Computed values

Compound  Symmetry  Case  Method  Remark  Result
Hf3Ti2Sb3  P63/mcm  -  DFT (r2SCAN)  -  density 10.25 g/cc; ΔE vs. competing phases 30 meV/atom; E_coh 5.08 eV/atom; density of states at the Fermi level 0.80 per eV per atom
La₃S₄  No. 220  -  vdW-DF3-opt2  -  aggregate shear modulus 35.8 GPa; orientation-averaged Young's modulus 93.8 GPa; polycrystalline Poisson's ratio ν 0.312; elastic constant C11 133 GPa; elastic constant C12 58.2 GPa; elastic constant C13 58.2 GPa
Ir₂NiNb  No. 123  -  DFT (r2SCAN)  -  local magnetic moment on Nb -0.08 Bohr magnetons; local magnetic moment on Ni 0.48 Bohr magnetons; local magnetic moment on Ir 0.20 Bohr magnetons
Ag₂LaTeO₆  No. 14  -  DFT (r2SCAN)  -  mean Bader atomic volume of silver 16.6 Å^3; mean Bader atomic volume of lanthanum 18.4 Å^3; mean Bader atomic volume of tellurium 8.5 Å^3; mean Bader atomic volume of oxygen 12.8 Å^3
InRhSc₂(110) surface  No. 123  -  DFT (r2SCAN)  -  E_vac − EF 3.9 eV
FePd2Au  R3m  -  DFT (r2SCAN)  -  saturation magnetisation μ_0M_s 0.73 T; spin polarization of the density of states at the Fermi level -54 %
Sr2RhPdZn  Imm2  -  DFT (r2SCAN)  metallic, and in good metals electrons carry most of the heat  Pugh's ratio B/G 2.22; longitudinal wave velocity 3.85 km/s; vt 2.04 km/s; Debye-averaged speed of sound 2.28 km/s; ΘD 238 K; minimum lattice thermal conductivity κ_min 0.54 W/(m·K)
Zn₄MgO₅  No. 156  fluorine at the oxygen position (FO), 1b site (1/3, 2/3, 0.22)  hybrid DFT (HSE06)  -  donor level (+/0) above Ev 2.67 eV; donor level (+/0) below Ec 0.05 eV
K2MgSiTe4  I-42m  -  DFT (r2SCAN)  -  average electron effective mass 0.44 m_0
PtCoTe₄  No. 12  -  r²SCAN+rVV10  -  density of states at the Fermi level 0.28 per eV per atom
fluorite cadmium(II) fluoride  No. 225  -  DFT (r2SCAN)  -  root-mean-square displacement of Cd along one axis at 298 K 0.083 Å; root-mean-square displacement of F along one axis at 298 K 0.103 Å
C₆H₁₈F₄O₂P₂Si  No. 14  -  r²SCAN+rVV10  -  average electron effective mass 0.65 m_0